formula	space group	method	remark	result
LaNiRhGe₂	P4/nmm	r²SCAN	-	free-carrier plasma frequency 3.67 eV; vF,rms 4.90 ×10⁵ m/s; interconnect figure of merit ρλ 18.3 ×10⁻¹⁶ Ω m²; minimum plasma frequency 1.95 eV; maximum plasma frequency 4.28 eV; ρλ product along the best axis 13.4 ×10⁻¹⁶ Ω m²
HfS₂/MgAl₂Se₄ vdW heterojunction	-	r2SCAN+rVV10 with HSE06 band edges	this method failed a lab check: barrier for holes	valence band offset Ev(MgAl₂Se₄) − Ev(HfS₂) 1.507 eV
YScSeS	R3m	r²SCAN	-	electric field gradient Vzz at Y -0.97 ×10²¹ V/m²; Y-site field-gradient asymmetry parameter 0.00; electric field gradient Vzz at Sc -0.24 ×10²¹ V/m²; Sc-site field-gradient asymmetry parameter 0.00; unsigned quadrupole coupling constant (QCC) of Sc 1.27 MHz; highest Sc NQR frequency 0.273 MHz
La₂Pd₆As₃	P-62m	r²SCAN	-	free-carrier plasma frequency 2.56 eV; vF,rms 3.78 ×10⁵ m/s; interconnect figure of merit ρλ 30.0 ×10⁻¹⁶ Ω m²; minimum plasma frequency 2.47 eV; maximum plasma frequency 2.73 eV; ρλ product along the best axis 24.6 ×10⁻¹⁶ Ω m²